When Mg$_{3}$PdZn$_{2}$ (P4/mmm) is calculated with r2SCAN meta-GGA, the energy above hull (E$_{hull}$) is 54 meV atom⁻¹, the cohesion energy is 2.34 eV atom⁻¹, the Fermi-level density of states is 0.26 per eV per atom, the bare Sommerfeld coefficient is 3.66 mJ/(mol K²) and the theoretical density is 5.13 g cm⁻³.

When V5P4 (I4/m) is calculated with r2SCAN meta-GGA, the energy above hull (E$_{hull}$) is 99 meV atom⁻¹, the cohesion energy is 4.93 eV atom⁻¹, the Fermi-level density of states is 0.50 per eV per atom, the bare Sommerfeld coefficient is 10.62 mJ/(mol K²) and the theoretical density is 4.95 g cm⁻³.

When La$_{3}$AgZn (Cmcm) is calculated with r2SCAN meta-GGA, the energy above hull (E$_{hull}$) is 19 meV atom⁻¹, the cohesion energy is 3.46 eV atom⁻¹, the Fermi-level density of states is 0.93 per eV per atom, the bare Sommerfeld coefficient is 10.90 mJ/(mol K²) and the theoretical density is 6.65 g cm⁻³.

When CsCl-type RhMg (Pm$\bar{3}$m) is calculated with DFT (PBEsol), the mean linear thermal expansivity at 300 K is 11.95 ppm/°C, the overall Grueneisen parameter (T = 300 K) is 1.772, the isobaric heat capacity at 300 K is 47.18 J/(mol K) and the S_298.15 is 59.78 J/(mol K).

When Ni2RhZn (I4/mmm) is calculated with r2SCAN meta-GGA, the energy above hull (E$_{hull}$) is 85 meV atom⁻¹, the cohesion energy is 4.19 eV atom⁻¹, the Fermi-level density of states is 0.60 per eV per atom, the bare Sommerfeld coefficient is 5.68 mJ/(mol K²) and the theoretical density is 9.89 g cm⁻³.

We ran r2SCAN meta-GGA on MnPd$_{6}$Cu$_{2}$ (C2/m) and found that its energy above hull (E$_{hull}$) is 87 meV atom⁻¹, its cohesion energy is 4.09 eV atom⁻¹, its Fermi-level density of states is 0.61 per eV per atom, its bare Sommerfeld coefficient is 12.96 mJ/(mol K²) and its theoretical density is 10.52 g cm⁻³.

We ran r2SCAN+rVV10 on CsRb$_{4}$K$_{3}$I$_{8}$ (R$\bar{3}$m) and found that its S$_{vib}$ at 50 K is 245 J/(mol K), its S$_{vib}$ at 100 K is 477 J/(mol K), its S$_{vib}$ at 200 K is 741 J/(mol K), its S$_{vib}$ at 298 K is 899 J/(mol K), its S$_{vib}$ at 600 K is 1176 J/(mol K) and its S$_{vib}$ at 1000 K is 1379 J/(mol K).

We ran r2SCAN meta-GGA on Ta$_{2}$TeSe$_{2}$ (P2$_{1}$/m) and found that its energy above hull (E$_{hull}$) is 13 meV atom⁻¹, its cohesion energy is 5.36 eV atom⁻¹, its Fermi-level density of states is 0.39 per eV per atom, its bare Sommerfeld coefficient is 4.55 mJ/(mol K²), its theoretical density is 9.79 g cm⁻³ and its formation energy E$_{f}$ calculated with spin–orbit coupling (SOC) is -0.711 eV atom⁻¹.

We ran r2SCAN meta-GGA on LaScGe (I4/mmm) and found that its energy above hull (E$_{hull}$) is 0.0 meV atom⁻¹, its Fermi-level density of states is 0.51 per eV per atom, its bare Sommerfeld coefficient is 3.57 mJ/(mol K²) and its theoretical density is 5.45 g cm⁻³.

When Pd$_{5}$AuP (P4/mmm) is calculated with r2SCAN meta-GGA, the energy above hull (E$_{hull}$) is 13 meV atom⁻¹, the cohesion energy is 4.23 eV atom⁻¹, the Fermi-level density of states is 0.41 per eV per atom, the bare Sommerfeld coefficient is 6.86 mJ/(mol K²), the theoretical density is 11.74 g cm⁻³ and the formation energy E$_{f}$ calculated with spin–orbit coupling (SOC) is -0.330 eV atom⁻¹.

We ran r2SCAN meta-GGA on Eu$_{2}$Ni$_{4}$GeSi$_{3}$ (P4mm) and found that its energy above hull (E$_{hull}$) is 16 meV atom⁻¹, its cohesion energy is 4.75 eV atom⁻¹, its Fermi-level density of states is 0.89 per eV per atom, its bare Sommerfeld coefficient is 21.0 mJ/(mol K²) and its theoretical density is 7.28 g cm⁻³.

When TaPd (P4/mmm) is calculated with PET-OMAD-S (machine-learned potential), the S_298.15 is 74.64 J/(mol K).

When Mg3MnN4 (Pmn21) is calculated with r2SCAN meta-GGA, the energy above hull (E$_{hull}$) is 137 meV atom⁻¹, the cohesion energy is 4.12 eV atom⁻¹, the Fermi-level density of states is 0.35 per eV per atom, the bare Sommerfeld coefficient is 6.64 mJ/(mol K²) and the theoretical density is 3.19 g cm⁻³.

When MgGaSn$_{2}$ (P4/mmm) is calculated with r2SCAN meta-GGA, the energy above hull (E$_{hull}$) is 174 meV atom⁻¹, the cohesion energy is 2.70 eV atom⁻¹, the Fermi-level density of states is 0.44 per eV per atom, the bare Sommerfeld coefficient is 4.12 mJ/(mol K²), the theoretical density is 5.96 g cm⁻³ and the formation energy E$_{f}$ calculated with spin–orbit coupling (SOC) is 0.070 eV atom⁻¹.

We ran r2SCAN meta-GGA on SrCa$_{2}$Mg$_{2}$ (P2$_{1}$/m) and found that its energy above hull (E$_{hull}$) is 53 meV atom⁻¹, its cohesion energy is 1.91 eV atom⁻¹, its Fermi-level density of states is 0.89 per eV per atom, its bare Sommerfeld coefficient is 10.50 mJ/(mol K²) and its theoretical density is 2.00 g cm⁻³.

We ran PET-OMat, harmonic, on a structure that the potential relaxed and DFT didn't on BaMn$_{3}$S$_{4}$ (P3$_{1}$21) and found that its upper edge divided by lower edge of the lowest-frequency gap in the phonon spectrum computed with a machine-learning force field (1 without a gap) is 1.13, its MLIP zero-point energy E$_{ZPE}$ is 31.2 meV atom⁻¹ and its harmonic lattice entropy at 298 K from ML force field phonons is 281.6 J/(mol K).